Q: What does HSE06 + spin-orbit coupling give for Al2GeO [I-42d]?
A: The Seebeck coefficient at zero doping and T = 300 K is 11 uV/K, the Seebeck coefficient at zero doping and T = 600 K is 11 uV/K and the Seebeck coefficient at zero doping and T = 900 K is 11 uV/K.

Q: What does PBEsol + spin-orbit coupling give for LaIrGe3 [I4mm]?
A: The ħω_p,a is 3.4 eV and the plasma frequency ωp along c is 3.9 eV.

Q: What does HSEsol give for Rb2SnHg2Te4 [C2/m, no. 12]?
A: The volume is 35.1 Å^3/atom.

Q: What does r²SCAN give for MgAlB14 [Imma] (at 300 K)?
A: The phonon frequency at 50% of cumulative κ_lat (grain size 100 nm) is 211 cm^-1 and the phonon frequency at 90% of cumulative κ_lat (grain size 100 nm) is 462 cm^-1.